With r²SCAN+rVV10, we obtain for melt-quenched amorphous 63SiO2·19ZnO·18TiO2 (remark: a learned potential made the glass) a specific mass of 2.89 g/cc.
Calculations on SrNiCu (P-3m1) with r²SCAN+rVV10 yield a volumetric mass density of 5.10 g/cc, an energy above the lowest-energy combination of other phases of 163 meV per atom, an energy of cohesion of 3.53 eV/atom and a density of states at the Fermi level of 0.75 per eV per atom.
With r2SCAN, we obtain for Nb6V (No. 12) a volumetric mass density of 8.312 g/cc, a nearest-neighbor distance averaged over all atoms of 2.785 angstrom, an a-axis lattice constant of 10.29 angstrom, a b-axis lattice constant of 3.263 angstrom, a lattice constant c of 7.326 angstrom and an interaxial angle β in the conventional cell of 98.75 degrees.
Calculations on Rb2Li2PtO4 (No. 12) with r2SCAN yield a volumetric mass density of 6.304 g/cc, a nearest-neighbor distance averaged over all atoms of 2.108 angstrom, an a-axis lattice constant of 12.06 angstrom, a b-axis lattice constant of 3.300 angstrom, a lattice constant c of 6.169 angstrom and an interaxial angle β in the conventional cell of 107.8 degrees.
Calculations on Pb15Tm8SnSb8O48 (No. 1) with r²SCANh yield a volumetric mass density of 9.34 g/cc.
Calculations on Ag2HgSiS4 (No. 121) with r2SCAN yield a volumetric mass density of 5.30 g/cc and an energy above the lowest-energy combination of other phases of 10 meV per atom.
With r2SCAN, we obtain for FeCo7 (No. 225) a volumetric mass density of 8.90 g/cc, an energy of cohesion of 4.71 eV/atom and a density of states at the Fermi level of 0.59 per eV per atom.
Calculations on Sr4Cu2O7 (P21/c) with r²SCAN+U yield a volumetric mass density of 5.43 g/cc and an energy above the lowest-energy combination of other phases of -1 meV per atom.
Calculations on Cs2Te2S (No. 9) (no spin) with r²SCAN+rVV10 yield a volumetric mass density of 4.56 g/cc and an energy of cohesion of 2.89 eV/atom.
With r²SCAN+U+rVV10, we obtain for Ni(NO3)2 (No. 2) a volumetric mass density of 3.00 g/cc and an energy above the lowest-energy combination of other phases of 35 meV per atom.
With r2SCAN, we obtain for inverse Heusler Mn2CoSi a volumetric mass density of 7.30 g/cc, an energy above the lowest-energy combination of other phases of 71 meV per atom, an energy of cohesion of 4.28 eV/atom and a density of states at the Fermi level of 0.46 per eV per atom.
Calculations on Ba2NiSbO6 (No. 225) with r²SCAN+U yield a volumetric mass density of 6.89 g/cc.
With r2SCAN, we obtain for ZnAlN (No. 6) a volumetric mass density of 4.84 g/cc, an energy above the lowest-energy combination of other phases of 53 meV per atom, an energy of cohesion of 4.32 eV/atom and a density of states at the Fermi level of 0.09 per eV per atom.
Calculations on melt-quenched amorphous 80.2SiO2·10.2Ta2O5·6Y2O3·3.6Al2O3 with a learned potential yield a specific mass of 3.397 g/cc, an atomic number density of 66.643 atoms/nm³ and an average cation coordination number of 4.439.
Calculations on melt-quenched amorphous 32.5In2O3·29.1ZnO·22.5SnO2·15.9WO3 with r²SCAN+rVV10 (remark: a learned potential made the glass) yield a gravimetric density of 6.710 g/cc, an E of 97.488 GPa, an average cation coordination number of 5.373, a bond length averaged over all bonds of 2.076 angstrom and a ΔE_form of -1.836 eV/atom.
With r2SCAN, we obtain for ThAu2Ge2 (I4/mmm) a volumetric mass density of 12.5 g/cc.